| Formula | Space group | Theory | Result | expt. |
|---|---|---|---|---|
| Ca2V2O7 | C2/m | a learned potential, harmonic, at constant volume, without any electrons' part, on a structure that the potential relaxed and DFT didn't | harmonic vibrational heat capacity at T = 298 K using a machine-learning force field (MLFF) 204 J/(mol K) | Ca2V2O7 (P-1): heat capacity = 213.9 J/(mol K) (298 K) |
| BaCu2Al3 | P6/mmm | r2SCAN | E_hull 96 meV/atom; E_coh 3.67 eV/atom; D(E_F) 0.33 per eV per atom; unrenormalized Sommerfeld coefficient γ_0 4.62 mJ/(mol K²); ρ 4.98 g cm⁻³ | - |
| Y2Pd3AlGe4 | P-4m2 | r2SCAN | E_hull 52 meV/atom; E_coh 4.74 eV/atom; D(E_F) 0.21 per eV per atom; unrenormalized Sommerfeld coefficient γ_0 5.0 mJ/(mol K²); ρ 7.42 g cm⁻³ | - |
| Ir5PtAl6 | Cmmm | r2SCAN | E_hull 40 meV/atom; E_coh 6.25 eV/atom; D(E_F) 0.23 per eV per atom; unrenormalized Sommerfeld coefficient γ_0 6.5 mJ/(mol K²); ρ 13.4 g cm⁻³; DFT+SOC formation energy -0.979 eV/atom | - |